Computed values

compound & space group & system & theory & remark & result & lab value \\
\hline
Cs2U3HfO12 & R-3m & - & r²SCAN & - & energy above hull (E$_{hull}$) 0.0 meV/atom; cohesive energy of the solid 6.46 eV per atom; mass per unit volume 6.67 g/cc; formation enthalpy with spin-orbit coupling -3.268 eV per atom & - \\
Nb$_6$PtAg & Pm-3, #200 & - & r²SCAN & - & shear modulus G 78.3 GPa; Young's modulus of elasticity 207 GPa; Poisson's ratio (μ) 0.32; mass per unit volume 10.2 g/cc; bulk modulus under hydrostatic loading 195 GPa; universal anisotropy 0.82 & - \\
CaCo$_2$SiGe & I4mm, #107 & neutral point defect $\mathrm{N_{i}}$, calculated in a cell of 25 atoms & GGA-PBEsol & - & density of states N(E) averaged over approximately E$_F$ ± 0.4 eV 0.527 states/eV per atom & - \\
Ge2SbS3 & P21/m & - & r²SCAN+rVV10 & - & interband contribution to ε$_2$ at 0.5 eV 6.9; interband contribution to ε$_2$ at 0.75 eV 4.7; interband contribution to ε$_2$ at 1 eV 12; interband contribution to ε$_2$ at 1.25 eV 7.9; interband contribution to ε$_2$ at 1.5 eV 4.7; interband contribution to ε$_2$ at 2 eV 5.2 & - \\
4H-zinc sulfide & - & under uniaxial strain of +2% in the [11-20] direction, other dimensions fixed & HSE12 & - & theoretical bandgap 3.67 eV & unstrained ZnS (4H, P63mc): band gap = 3.85 eV \\
MnNi$_6$As & Fm-3m, #225 & - & r²SCAN & - & average surface energy of the equilibrium crystal shape 1.86 J/m2; area fraction of the dominant facet family in the Wulff shape 54 %; flatness of the Wulff construction 1; elongation of the Wulff shape 1; equilibrium crystal shape (ECS) sphericity Ψ 0.94; formation energy E$_f$ of 5 nm NPs 0.022 eV per atom & - \\
Sr$_3$ZnAl$_3$Si$_2$ & P-62m, #189 & - & r²SCAN & doubtful & density of states N(E) averaged over approximately E$_F$ ± 0.2 eV 0.392 states/eV per atom & - \\
ReK2RbCs2O6 & C2/m & - & r²SCAN & - & mean atoms-in-molecules (AIM) charge on Cs 0.83 e; mean atoms-in-molecules (AIM) charge on Rb 0.84 e; mean atoms-in-molecules (AIM) charge on K 0.84 e; mean atoms-in-molecules (AIM) charge on Re 3.07 e; mean atoms-in-molecules (AIM) charge on O -1.21 e & - \\
CuGe$_{64}$(10-11) surface & R-3m, #166 & - & r²SCAN & on (10−11), next to Ge & final-state energy for H$_2$ dissociation onto adjacent sites (r2SCAN) -1.02 eV & - \\
ordered Hg$_{0.5}$Cd$_{0.5}$S & Pmn2$_1$, #31 & holes & r²SCAN + SOC & The undoped crystal's own electrons and holes change the coefficient by 10 μV/K or more up to 10¹⁸ per cm³ at 600 K and up to 10¹⁹ at 900 K, and the second set's often at heavier doping and lower temperature too. Those values, of which some even have their sign reversed, hang on the gap, and on giving electrons and holes the same relaxation time. r2SCAN usually makes a gap too narrow. HSE06 gives these bands a gap of 1.25 eV & S at carrier concentration 1e+18 cm⁻³ and T = 300 K 510 μV/K; S at carrier concentration 1e+19 cm⁻³ and T = 300 K 318 μV/K; S at carrier concentration 1e+20 cm⁻³ and T = 300 K 160 μV/K; S at carrier concentration 1e+21 cm⁻³ and T = 300 K 61 μV/K & - \\
Sc$_3$Pd & Immm, #71 & - & r²SCAN & - & average QTAIM atomic volume of Sc 16.9 Å3; average QTAIM atomic volume of Pd 33.7 Å3 & - \\
Sr$_2$Cu$_4$AuSb$_3$ & P-4m2, #115 & - & r²SCAN & - & mean imaginary part of the interband dielectric function from 800 to 2500 nm 18 & - \\
Ag2CdGeS4 & I-42m & +2% uniaxial strain along [100] & HSE & - & softest optical mode frequency at q = 0 (negative if unstable) 41.60 1/cm & - \\
Sr$_3$LaCu$_4$O$_8$ & Pmc2$_1$, #26 & - & r²SCAN & - & bulk modulus K 114 GPa & - \\
C15H15FN4O4 & P-1 & - & r²SCAN+rVV10 & - & H–O nearest-neighbor distance 1.02 Å; C–H nearest-neighbor distance 1.08 Å; C–O nearest-neighbor distance 1.22 Å; C–N nearest-neighbor distance 1.34 Å; C–F nearest-neighbor distance 1.36 Å; smallest carbon–carbon separation d$_{min}$ 1.38 Å & - \\
amorphous Si$_{0.87}$Zr$_{0.13}$O$_2$ & - & - & r²SCAN+rVV10 & a learned potential made the glass; the cells have voids & dens. 2.52 g/cc & - \\
RbBa2NpS5 & Immm & - & r²SCAN+rVV10 shifted to the HSE06 gap & - & refractive index n along [100] at λ = 589 nm 2.36; refractive index for 589 nm light polarised parallel to the b-axis 2.87; refractive index along the c axis at 589 nm 2.57 & - \\
CaLa3Cu4 & P4/mmm & - & r²SCAN & - & optical dielectric constant (real part, 633 nm) -0.70; imaginary part of the dielectric function at 633 nm 12 & - \\
RbClF & I4/mmm & - & B1WC & - & theoretical largest energy gap near the Fermi level 4.498 eV; theoretical gap between the highest occupied and lowest unoccupied levels 4.498 eV & - \\
film of P-4m2 AlGaAs$_2$ (001) [zincblende (100)] on I4mm Pb$_2$ZrTiO$_6$ (110) [perovskite (100)] & - & - & r²SCAN+rVV10 & - & shortest interatomic distance across the interface 1.88 Å & - \\
CsHoSnCl$_6$ & P312, #149 & - & HSE & 4f levels left out & theoretical bandgap 4.82 eV & - \\
PtInSn & F-43m, #216 & - & r²SCAN & - & Fermi-level DOS projected onto Pt 5d orbitals (per eV per Pt atom) 0.14; Fermi-level DOS projected onto In 5s orbitals (per eV per In atom) 0.046; Fermi-level DOS projected onto In 5p orbitals (per eV per In atom) 0.24; Fermi-level DOS projected onto Sn 5s orbitals (per eV per Sn atom) 0.041; Fermi-level DOS projected onto Sn 5p orbitals (per eV per Sn atom) 0.36 & - \\
Zr2Mn3Ga & P63/mmc & - & r²SCAN & - & absolute value of eQV_zz/h at the manganese nucleus 24.1 MHz; highest pure quadrupole resonance frequency of manganese 6.82 MHz; V$_{zz}$ at the Ga nucleus -2.04 ×10²¹ V/m²; η of the EFG at Ga 0.10; absolute value of eQV_zz/h at the gallium nucleus 8.44 MHz; highest pure quadrupole resonance frequency of gallium 4.23 MHz & - \\
BaZrP$_2$ & R-3m, #166 & - & r²SCAN & - & softest optical mode frequency at q = 0 (negative if unstable) 95.85 1/cm & - \\